We ran r2SCAN on RbCo2Se3 (Cmcm) and found that its E_above_hull is 32 meV/atom, its crystal binding energy relative to isolated atoms is 3.56 eV/atom, its D(EF) is 0.18 per eV per atom, its γ_bare is 2.58 mJ/(mol K²) and its density ρ is 4.66 g cm⁻³. We ran r2SCAN+rVV10 on HgAlSe2 (I4/mcm) and found that its E_above_hull is 89 meV/atom, its crystal binding energy relative to isolated atoms is 3.10 eV/atom, its D(EF) is 0.29 per eV per atom, its γ_bare is 2.72 mJ/(mol K²), its density ρ is 6.52 g cm⁻³ and its ΔEf with SOC is -0.614 eV/atom. We ran r2SCAN on CeMgGeH (P4/nmm) and found that its E_above_hull is 0.0 meV/atom, its crystal binding energy relative to isolated atoms is 3.69 eV/atom, its D(EF) is 0.03 per eV per atom, its γ_bare is 0.24 mJ/(mol K²) and its density ρ is 5.38 g cm⁻³. We ran r2SCAN on CaIr4In2Sn4 (I-42m) and found that its E_above_hull is 0.0 meV/atom, its crystal binding energy relative to isolated atoms is 4.87 eV/atom, its D(EF) is 0.06 per eV per atom, its γ_bare is 1.5 mJ/(mol K²), its density ρ is 10.63 g cm⁻³ and its ΔEf with SOC is -0.455 eV/atom. When LaSc2O4 (Fd-3m) is calculated with r2SCAN, the E_above_hull is 140 meV/atom, the crystal binding energy relative to isolated atoms is 6.86 eV/atom, the D(EF) is 0.42 per eV per atom, the γ_bare is 7.00 mJ/(mol K²) and the density ρ is 4.86 g cm⁻³. When AgZn3Al4 (C2/m) is calculated with r2SCAN, the E_above_hull is 56 meV/atom, the crystal binding energy relative to isolated atoms is 2.67 eV/atom, the D(EF) is 0.33 per eV per atom, the γ_bare is 6.24 mJ/(mol K²) and the density ρ is 5.50 g cm⁻³. We ran r2SCAN+U on W5O11(PO4)2 (P21) and found that its E_above_hull is 0.0 meV/atom, its D(EF) is 0.07 per eV per atom, its γ_bare is 4.2 mJ/(mol K²), its density ρ is 5.94 g cm⁻³ and its DOS at EF with SOC is 0.08 per eV per atom. We ran r2SCAN on La2Ir3Sb4 (Pnma) and found that its E_above_hull is 0.0 meV/atom, its crystal binding energy relative to isolated atoms is 5.24 eV/atom, its D(EF) is 0.58 per eV per atom, its γ_bare is 12.33 mJ/(mol K²), its density ρ is 10.66 g cm⁻³ and its ΔEf with SOC is -0.847 eV/atom. We ran r2SCAN on Ca4CrCo2C5 (C2/m) and found that its E_above_hull is 108 meV/atom, its crystal binding energy relative to isolated atoms is 5.03 eV/atom, its D(EF) is 0.34 per eV per atom, its γ_bare is 9.7 mJ/(mol K²) and its density ρ is 3.34 g cm⁻³. We ran r2SCAN+rVV10 on YSc2Te (Cmcm) and found that its E_above_hull is 39 meV/atom, its crystal binding energy relative to isolated atoms is 4.57 eV/atom, its D(EF) is 0.77 per eV per atom, its γ_bare is 7.24 mJ/(mol K²), its density ρ is 5.02 g cm⁻³ and its ΔEf with SOC is -0.748 eV/atom. When PtSbP (P21/c) is calculated with r2SCAN, the E_above_hull is 104 meV/atom, the crystal binding energy relative to isolated atoms is 4.43 eV/atom, the D(EF) is 0.08 per eV per atom, the γ_bare is 0.57 mJ/(mol K²), the density ρ is 9.74 g cm⁻³ and the ΔEf with SOC is -0.552 eV/atom. We ran r2SCAN on Hf3CoC (Cmcm) and found that its E_above_hull is 71 meV/atom, its crystal binding energy relative to isolated atoms is 6.84 eV/atom, its D(EF) is 0.53 per eV per atom, its γ_bare is 6.25 mJ/(mol K²), its density ρ is 12.59 g cm⁻³ and its ΔEf with SOC is -0.565 eV/atom. When Ca5LaS6 (C2/m) is calculated with r2SCAN, the E_above_hull is 40 meV/atom, the crystal binding energy relative to isolated atoms is 5.09 eV/atom, the D(EF) is 0.20 per eV per atom, the γ_bare is 5.8 mJ/(mol K²) and the density ρ is 3.13 g cm⁻³. When Sc4SbTeSe2 (P2/m) is calculated with r2SCAN, the E_above_hull is 49 meV/atom, the crystal binding energy relative to isolated atoms is 4.75 eV/atom, the D(EF) is 0.53 per eV per atom, the γ_bare is 9.92 mJ/(mol K²), the density ρ is 5.34 g cm⁻³ and the ΔEf with SOC is -1.501 eV/atom. When AgCu2TiS4 (I-42m) is calculated with r2SCAN, the E_above_hull is 52 meV/atom, the crystal binding energy relative to isolated atoms is 4.07 eV/atom, the D(EF) is 0.74 per eV per atom, the γ_bare is 13.92 mJ/(mol K²) and the density ρ is 4.33 g cm⁻³. When Eu2SnS4 (Pbam) is calculated with r2SCAN, the E_above_hull is 11 meV/atom, the crystal binding energy relative to isolated atoms is 4.43 eV/atom, the D(EF) is 0.65 per eV per atom, the γ_bare is 10.71 mJ/(mol K²), the density ρ is 5.38 g cm⁻³ and the ΔEf with SOC is -1.652 eV/atom. Experimentally, Eu2SnS4 (orthorhombic) has a density of 4.77 g/cm³ (from X-ray cell, larger reported cell). When La3Ag4In7 (C2/m) is calculated with r2SCAN, the E_above_hull is 0.0 meV/atom, the crystal binding energy relative to isolated atoms is 3.33 eV/atom, the D(EF) is 0.44 per eV per atom, the γ_bare is 14.4 mJ/(mol K²) and the density ρ is 7.92 g cm⁻³. When V6CoPd (Pm-3) is calculated with r2SCAN, the E_above_hull is 26 meV/atom, the crystal binding energy relative to isolated atoms is 4.74 eV/atom, the D(EF) is 0.97 per eV per atom, the γ_bare is 18.24 mJ/(mol K²) and the density ρ is 7.51 g cm⁻³. We ran r2SCAN on LaYMg (C2/m) and found that its E_above_hull is 58 meV/atom, its crystal binding energy relative to isolated atoms is 3.28 eV/atom, its D(EF) is 0.84 per eV per atom, its γ_bare is 5.97 mJ/(mol K²) and its density ρ is 4.41 g cm⁻³. We ran r2SCAN on HfZrTiNi2Pd2As4 (Pm) and found that its E_above_hull is 27 meV/atom, its crystal binding energy relative to isolated atoms is 4.97 eV/atom, its D(EF) is 0.16 per eV per atom, its γ_bare is 4.2 mJ/(mol K²), its density ρ is 8.64 g cm⁻³ and its ΔEf with SOC is -0.814 eV/atom. When Ca2LaTi2O7 (I4/mmm) is calculated with r2SCAN+U, the E_above_hull is 52 meV/atom, the D(EF) is 0.08 per eV per atom, the γ_bare is 2.3 mJ/(mol K²) and the density ρ is 4.75 g cm⁻³. We ran r2SCAN on YHfGa3 (Cmcm) and found that its E_above_hull is 47 meV/atom, its crystal binding energy relative to isolated atoms is 4.46 eV/atom, its D(EF) is 0.37 per eV per atom, its γ_bare is 4.35 mJ/(mol K²), its density ρ is 8.01 g cm⁻³ and its ΔEf with SOC is -0.659 eV/atom. When Pr3Pt2 (R-3) is calculated with r2SCAN (remark: 4f levels left out), the E_above_hull is 9 meV/atom, the D(EF) is 0.91 per eV per atom, the γ_bare is 10.70 mJ/(mol K²), the density ρ is 9.93 g cm⁻³ and the ΔEf with SOC is -0.982 eV/atom. We ran r2SCAN+rVV10 on CrTeS4 (P2/m) and found that its E_above_hull is 48 meV/atom, its crystal binding energy relative to isolated atoms is 3.49 eV/atom, its D(EF) is 0.07 per eV per atom, its γ_bare is 1.08 mJ/(mol K²), its density ρ is 4.04 g cm⁻³ and its ΔEf with SOC is -0.386 eV/atom. When Sr2YRh4Sn3 (P-4m2) is calculated with r2SCAN, the E_above_hull is 19 meV/atom, the crystal binding energy relative to isolated atoms is 4.66 eV/atom, the D(EF) is 0.48 per eV per atom, the γ_bare is 11.2 mJ/(mol K²), the density ρ is 7.50 g cm⁻³ and the ΔEf with SOC is -0.729 eV/atom. We ran r2SCAN+rVV10 on Dy5CoSb2 (Pnma) and found that its E_above_hull is 0.0 meV/atom, its D(EF) is 0.42 per eV per atom, its γ_bare is 8.00 mJ/(mol K²), its density ρ is 9.02 g cm⁻³ and its net magnetisation without the 4f contribution is 0.00 μB per formula unit. We ran r2SCAN on NaSrCdF6 (P312) and found that its E_above_hull is 99 meV/atom, its crystal binding energy relative to isolated atoms is 3.83 eV/atom, its D(EF) is 0.91 per eV per atom, its γ_bare is 19.35 mJ/(mol K²) and its density ρ is 3.86 g cm⁻³. We ran r2SCAN on V4Cr3Pt (P4/mmm) and found that its E_above_hull is 85 meV/atom, its crystal binding energy relative to isolated atoms is 4.54 eV/atom, its D(EF) is 0.64 per eV per atom, its γ_bare is 12.00 mJ/(mol K²), its density ρ is 8.70 g cm⁻³ and its ΔEf with SOC is -0.189 eV/atom. When Cu4AlSi (Cmcm) is calculated with r2SCAN, the E_above_hull is 81 meV/atom, the crystal binding energy relative to isolated atoms is 4.05 eV/atom, the D(EF) is 0.27 per eV per atom, the γ_bare is 3.84 mJ/(mol K²) and the density ρ is 6.72 g cm⁻³. We ran r2SCAN on TiPt3Al2 (Pmmm) and found that its E_above_hull is 51 meV/atom, its crystal binding energy relative to isolated atoms is 5.84 eV/atom, its D(EF) is 0.41 per eV per atom, its γ_bare is 5.76 mJ/(mol K²), its density ρ is 12.84 g cm⁻³ and its ΔEf with SOC is -0.998 eV/atom. When Zr2SbSe6 (C2/m) is calculated with r2SCAN+rVV10, the E_above_hull is 56 meV/atom, the crystal binding energy relative to isolated atoms is 4.53 eV/atom, the D(EF) is 0.25 per eV per atom, the γ_bare is 5.31 mJ/(mol K²), the density ρ is 5.39 g cm⁻³ and the ΔEf with SOC is -1.083 eV/atom. When Ag6ThF12 (R-3) is calculated with r2SCAN, the E_above_hull is 80 meV/atom, the crystal binding energy relative to isolated atoms is 3.78 eV/atom, the D(EF) is 0.54 per eV per atom, the γ_bare is 24.3 mJ/(mol K²), the density ρ is 6.01 g cm⁻³ and the ΔEf with SOC is -2.010 eV/atom.